Sr2PdIn [R3m]
functional: r2SCAN+rVV10
main component V_zz of the EFG tensor at Pd: 7.26 ×10²¹ V/m²
electric field gradient asymmetry η at the palladium nucleus: 0.00
magnitude of C_Q(Pd): 116 MHz
highest ν_NQR(Pd): 34.8 MHz
main component V_zz of the EFG tensor at In: 14.3 ×10²¹ V/m²
electric field gradient asymmetry η at the indium nucleus: 0.00

monoclinic Ba6Bi3P (barium bismuth phosphide) [P21/c]
functional: r2SCAN+rVV10
main component V_zz of the EFG tensor at P: 1.60 ×10²¹ V/m²
electric field gradient asymmetry η at the phosphorus nucleus: 0.48

monoclinic C8H5FeNO2S [P21/m]
functional: r2SCAN+rVV10
main component V_zz of the EFG tensor at O: 1.53 ×10²¹ V/m²
electric field gradient asymmetry η at the oxygen nucleus: 0.75
magnitude of C_Q(O): 0.946 MHz
highest ν_NQR(O): 0.261 MHz
main component V_zz of the EFG tensor at S: 21.3 ×10²¹ V/m²
electric field gradient asymmetry η at the sulfur nucleus: 0.01

orthorhombic Ba3AcMn2O8 (barium actinium manganese oxide) [Amm2]
functional: r2SCAN+U
main component V_zz of the EFG tensor at Ac: -10.9 ×10²¹ V/m²
electric field gradient asymmetry η at the actinium nucleus: 0.19